DFT results

Compound	Space group	Theory	Result
Ti2SnC	#160	GGA-PBEsol	cell volume V (hexagonal axes) 174.9 Å³; number of atoms in the cell 12
CrTi3Te6	#12	r²SCAN	cell volume V (Z = 2) 527.6 Å³; volume per atom 26.38 Å³
Hf3ZrS5Se3	#6	LDA	cell volume V (12 atoms) 257.5 Å³
NaTlI2	#160	LDA	cell volume V (hexagonal axes) 421.3 Å³; number of atoms in the cell 12; volume per atom 35.10 Å³
Ag2Al2Se3S	C2	r²SCAN	cell volume V 378.9 Å³; number of formula units Z 2
Ca4ZnSe5	#166	r²SCAN	cell volume V (hexagonal axes, Z = 3) 739.2 Å³; volume per atom 24.64 Å³
Pb2MgSSe2	Imm2	r²SCAN	cell volume V (12 atoms) 306.6 Å³
K2ZnZrO4	F-43m	GGA-PBE	cell volume V (Z = 4) 720.9 Å³